DFT results

We ran r2SCAN on tetragonal LaAgF4 [No. 123] and found that its density of states effective mass for electrons is 0.57 m_0, its conduction-band effective DOS at 300 K is 1.1e+19 cm⁻³, its ΔE to next CB is 1.54 eV, its mh is 11 m_0, its valence-band density-of-states effective mass is 27 m_0 and its NV (300 K) is 3.5e+21 cm⁻³.
We ran r2SCAN on Y(SeO3)F [P21/c] and found that its density of states effective mass for electrons is 3.1 m_0, its conduction-band effective DOS at 300 K is 1.3e+20 cm⁻³, its ΔE to next CB is 0.00 eV, its mh is 3.4 m_0, its valence-band density-of-states effective mass is 8.5 m_0 and its NV (300 K) is 6.2e+20 cm⁻³.
When orthorhombic Ba2LaGaSe5 [No. 36] is calculated with r2SCAN+rVV10, the density of states effective mass for electrons is 0.33 m_0, the conduction-band effective DOS at 300 K is 4.8e+18 cm⁻³, the ΔE to next CB is 0.47 eV, the mh is 0.86 m_0, the valence-band density-of-states effective mass is 1.3 m_0 and the NV (300 K) is 3.8e+19 cm⁻³.
We ran r2SCAN on monoclinic BaGa2Ge2O8 [No. 14] and found that its density of states effective mass for electrons is 0.42 m_0, its conduction-band effective DOS at 300 K is 6.9e+18 cm⁻³, its ΔE to next CB is 1.60 eV, its mh is 17 m_0, its valence-band density-of-states effective mass is 12 m_0 and its NV (300 K) is 1e+21 cm⁻³.
We ran r2SCAN+U on Sr2FeO3Cl [P4/nmm] and found that its density of states effective mass for electrons is 18 m_0, its conduction-band effective DOS at 300 K is 1.9e+21 cm⁻³, its ΔE to next CB (same spin) is 0.00 eV, its mh is 1.2 m_0, its valence-band density-of-states effective mass is 4.1 m_0 and its NV (300 K) is 2.1e+20 cm⁻³.
We ran r2SCAN on NaInSi2O6 pyroxene and found that its density of states effective mass for electrons is 0.44 m_0, its conduction-band effective DOS at 300 K is 7.3e+18 cm⁻³, its ΔE to next CB is 2.69 eV, its mh is 3.5 m_0, its valence-band density-of-states effective mass is 5.2 m_0 and its NV (300 K) is 2.9e+20 cm⁻³.
We ran r2SCAN+rVV10 on monoclinic C14H12BrNO4 [No. 5] and found that its density of states effective mass for electrons is 8.0 m_0, its conduction-band effective DOS at 300 K is 5.7e+20 cm⁻³, its ΔE to next CB is 0.01 eV, its mh is 31 m_0, its valence-band density-of-states effective mass is 15 m_0 and its NV (300 K) is 1.5e+21 cm⁻³.
We ran r2SCAN+U on tetragonal PtCrTaO6 [No. 102] and found that its density of states effective mass for electrons is 0.90 m_0, its conduction-band effective DOS at 300 K is 2.2e+19 cm⁻³, its ΔE to next CB (same spin) is 0.32 eV, its mh is 5.8 m_0, its valence-band density-of-states effective mass is 8.2 m_0 and its NV (300 K) is 5.9e+20 cm⁻³.
When cubic K2Zn2(SO4)3 [No. 198] is calculated with r2SCAN, the density of states effective mass for electrons is 0.50 m_0, the conduction-band effective DOS at 300 K is 9e+18 cm⁻³, the ΔE to next CB is 1.23 eV, the mh is 25 m_0, the valence-band density-of-states effective mass is 20 m_0 and the NV (300 K) is 2.2e+21 cm⁻³.
We ran r2SCAN+U on TlAcFe2O6 [Imm2] and found that its density of states effective mass for electrons is 0.37 m_0, its conduction-band effective DOS at 300 K is 5.7e+18 cm⁻³, its ΔE to next CB (same spin) is 1.80 eV, its mh is 1.1 m_0, its valence-band density-of-states effective mass is 2.0 m_0 and its NV (300 K) is 6.9e+19 cm⁻³.
When tetragonal Na5Er4Si4O16F [No. 82] is calculated with r2SCAN, the density of states effective mass for electrons is 0.50 m_0, the conduction-band effective DOS at 300 K is 8.8e+18 cm⁻³, the ΔE to next CB is 1.11 eV, the mh is 9.0 m_0, the valence-band density-of-states effective mass is 12 m_0 and the NV (300 K) is 1e+21 cm⁻³.
When monoclinic La2MgTiO6 (lanthanum magnesium titanate) [No. 14] is calculated with r2SCAN, the density of states effective mass for electrons is 2.9 m_0, the conduction-band effective DOS at 300 K is 1.2e+20 cm⁻³, the ΔE to next CB is 0.00 eV, the mh is 2.3 m_0, the valence-band density-of-states effective mass is 3.2 m_0 and the NV (300 K) is 1.5e+20 cm⁻³.